DFT results

compound, symmetry, method, result, measured
AgH₄F₅, I4₁/a, DFT (r2SCAN), "m*h,∥c 14 m_0", -
AlGa₂Te₃, C2/m, r²SCAN+rVV10, "mh* (2° from a) 0.27 m_0; b-axis hole mass mh,b 0.97 m_0; valence-band hole effective mass at an angle of 2° to the reciprocal axis c* 4.0 m_0", -
Cr₂BiYO₈, F222, r²SCAN+U, "hole effective mass along the a axis 1.7 m_0; m*h,∥c 4.2 m_0; b-axis hole mass mh,b 5.2 m_0", -
V₄CoCuO₁₂, P1, r²SCAN+U, hole effective mass at 19° from [11̄0] 9.8 m_0; hole effective mass at 13° from [110] 24 m_0, -
NiCs₂P₂S₆, P2₁/c, r²SCAN+rVV10, "b-axis hole mass mh,b 2.3 m_0; hole band mass in a direction inclined at 4° to [001] 3.2 m_0", -
TlCs₄Br₅, I4, r²SCAN+rVV10, "m*h,∥c 0.80 m_0", -
BiLaNa₂O₄, P2/m, DFT (r2SCAN), "hole band mass in a direction inclined at 6° to [001] 0.56 m_0; b-axis hole mass mh,b 2.2 m_0; mh at 6° to the (100) plane normal 5.3 m_0", -
RbAgMnCl6, C2, r²SCAN+U+rVV10, "b-axis hole mass mh,b 20 m_0; hole effective mass at 16° from [101] 28 m_0", -
Bi₂Rh₂NbSc, Pmn2₁, DFT (r2SCAN), "hole effective mass along the a axis 0.33 m_0; m*h,∥c 0.70 m_0", -
PuAgI₄, P2/m, r²SCAN+rVV10, "b-axis hole mass mh,b 0.60 m_0; valence-band hole effective mass at an angle of 21° to the reciprocal axis c* 2.0 m_0; mh* (21° from a) 3.0 m_0", -
Tl₂LiSbO₆, R3, DFT (r2SCAN), "hole effective mass mh* in the (001) plane 2.8 m_0; m*h,∥c 6.2 m_0", -
Rh₅FrS₈, C2/m, DFT (r2SCAN), "mh* (8° from a) 1.1 m_0; b-axis hole mass mh,b 4.1 m_0; valence-band hole effective mass at an angle of 8° to the reciprocal axis c* 5.6 m_0", -
SnBa₂AsP, P2₁/m, r²SCAN+rVV10, "hole effective mass at 23° from [101] 0.52 m_0; b-axis hole mass mh,b 1.2 m_0; hole effective mass at 17° from [101̄] 1.9 m_0", -
Ba₆TeSe₂S₃, C2/m, r²SCAN+rVV10, "b-axis hole mass mh,b 0.37 m_0; m*h,∥c 0.90 m_0; hole effective mass along a* 11 m_0", -
LaBa₂CsBr₈, Pmmm, r²SCAN+rVV10, "b-axis hole mass mh,b 0.52 m_0; hole effective mass along the a axis 12 m_0", -
Tl2Co3F8, C2/m, r²SCAN+U+rVV10, "mh* (5° from a) 2.0 m_0; b-axis hole mass mh,b 5.9 m_0; valence-band hole effective mass at an angle of 5° to the reciprocal axis c* 6.2 m_0", -
Fe₃CoBi₄O₁₂, P1, r²SCAN+U, hole effective mass at 8° from the b axis 1.1 m_0; hole effective mass at 9° from [11̄1] 1.6 m_0; hole effective mass at 28° from [101̄] 12 m_0, -
RbK3Cd2Sn2, Pm, DFT (r2SCAN), "hole effective mass at 6° from [101̄] 0.52 m_0; b-axis hole mass mh,b 0.97 m_0; hole effective mass at 8° from [101] 2.6 m_0", -
NbLi₇O₆, R3, DFT (r2SCAN), "hole effective mass mh* in the (001) plane 5.8 m_0; m*h,∥c 1.0 m_0", -
Cs2NaFe(CN)6, P21/c, DFT (r2SCAN), "b-axis hole mass mh,b 14 m_0; hole effective mass at 5° from [101̄] 15 m_0; mh at 25° to the (100) plane normal 23 m_0", -
MnTlBr₆, C2/m, r²SCAN+U+rVV10, "[101] hole mass 0.80 m_0; [101̄] hole mass 19 m_0; b-axis hole mass mh,b 23 m_0", -
Ca2CdSnCl8, P2/m, r²SCAN+rVV10, "hole effective mass at 4° from [101] 0.72 m_0; b-axis hole mass mh,b 1.3 m_0; hole effective mass at 6° from [101̄] 7.7 m_0", -
WSrBa₂O₆, C2/m, DFT (r2SCAN), "mh* (16° from a) 2.0 m_0; valence-band hole effective mass at an angle of 16° to the reciprocal axis c* 4.4 m_0; b-axis hole mass mh,b 6.3 m_0", -
C₁₃H₁₀N₂O₃, P1̄, r²SCAN+rVV10, mh* (18° from a) 5.2 m_0; hole mass 18° off the (010) normal 12 m_0, -
PdCaTeO₆, P3̄1c, DFT (r2SCAN), "hole effective mass mh* in the (001) plane 6.5 m_0; m*h,∥c 3.6 m_0", -
Zn3TeO6, R3, DFT (r2SCAN), "hole effective mass mh* in the (001) plane 2.8 m_0; m*h,∥c 6.9 m_0", -
MgCr₂P₂O₈, P1̄, r²SCAN+U, hole effective mass at 25° from [11̄0] 36 m_0, -
27R-SiC, R3m, DFT (r2SCAN), "hole effective mass mh* in the (001) plane 1.2 m_0; m*h,∥c 2.0 m_0", "SiC (4H, P63mc): hole mass = 1.75 m_e (along c); SiC (6H, P63mc): hole mass = 0.66 m_e (in the basal plane)"
AlBiBaS₄, P2₁/m, r²SCAN+rVV10, "b-axis hole mass mh,b 0.52 m_0; valence-band hole effective mass at an angle of 19° to the reciprocal axis c* 2.8 m_0; mh* (19° from a) 8.2 m_0", -
α-ZrNI, Pmmn, r²SCAN+rVV10, "hole effective mass along the a axis 0.19 m_0; m*h,∥c 1.4 m_0; b-axis hole mass mh,b 1.7 m_0", -
C13H14Cl2N2O2RuS, P-1, r²SCAN+rVV10, hole effective mass at 3° from [110] 36 m_0, -
V₂Sr₃O₃S₄, P6₃, DFT (r2SCAN), "m*h,∥c 0.68 m_0", -